DFT results

1. Cu2Sb2S5 [C2/m], atomically thin sheet, 2 monolayers: PBEsol+DMFT Sommerfeld constant 12.474 mJ/(mol K²)
2. Sc2V3O8 [P-1]: r2SCAN+U C_V at 50 K 16 J/(mol K), C_V at 100 K 73 J/(mol K), C_V at 200 K 182 J/(mol K), C_V at 298 K 242 J/(mol K), C_V at 600 K 299 J/(mol K), C_V at 1000 K 315 J/(mol K)
3. Hg3RuF6 [P-31m]: r2SCAN E above hull 39 meV/atom, E_coh 2.81 eV/atom, density of states at the Fermi level 0.18 per eV per atom, unenhanced Sommerfeld coefficient γ 4.2 mJ/(mol K²), density 8.26 g cm⁻³, ΔH_f (incl. SOC) -1.516 eV/atom
4. YNbSn [P4/nmm]: r2SCAN E above hull 49 meV/atom, E_coh 5.15 eV/atom, density of states at the Fermi level 0.40 per eV per atom, unenhanced Sommerfeld coefficient γ 2.85 mJ/(mol K²), density 6.93 g cm⁻³, ΔH_f (incl. SOC) -0.549 eV/atom
5. SrRhIrSn2 [P4/nmm]: r2SCAN E above hull 30 meV/atom, E_coh 4.76 eV/atom, density of states at the Fermi level 0.47 per eV per atom, unenhanced Sommerfeld coefficient γ 5.50 mJ/(mol K²), density 9.31 g cm⁻³, ΔH_f (incl. SOC) -0.575 eV/atom
6. CoMnS3 (010) [P21/m], 6.5 Å thick film: PBEsol+DMFT Sommerfeld constant 25.090 mJ/(mol K²)
7. perovskite-type NdRh3B: r2SCAN E above hull 0.0 meV/atom, density of states at the Fermi level 0.55 per eV per atom, unenhanced Sommerfeld coefficient γ 6.45 mJ/(mol K²), density 10.18 g cm⁻³, net magnetic moment excluding 4f moments 0.62 μB per formula unit
8. BaSnTeO6 [P312]: r2SCAN C_V at 50 K 35.1 J/(mol K), C_V at 100 K 74.7 J/(mol K), C_V at 200 K 133.2 J/(mol K), C_V at 298 K 168.3 J/(mol K), C_V at 600 K 207.0 J/(mol K), C_V at 1000 K 217.8 J/(mol K)
9. MgIn2F8 [C2/m]: r2SCAN C_V at 50 K 41 J/(mol K), C_V at 100 K 108 J/(mol K), C_V at 200 K 192 J/(mol K), C_V at 298 K 230 J/(mol K), C_V at 600 K 262 J/(mol K), C_V at 1000 K 270 J/(mol K)
10. Ca4AuSn3 [Pmm2]: r2SCAN E above hull 52 meV/atom, E_coh 3.42 eV/atom, density of states at the Fermi level 0.58 per eV per atom, unenhanced Sommerfeld coefficient γ 10.96 mJ/(mol K²), density 5.05 g cm⁻³, ΔH_f (incl. SOC) -0.734 eV/atom
11. Ti6CrSb2 [Amm2]: PBEsol+DMFT Sommerfeld constant 23.832 mJ/(mol K²)
12. Y5P4O [I4]: r2SCAN E above hull 80 meV/atom, E_coh 5.76 eV/atom, density of states at the Fermi level 0.19 per eV per atom, unenhanced Sommerfeld coefficient γ 4.4 mJ/(mol K²), density 4.53 g cm⁻³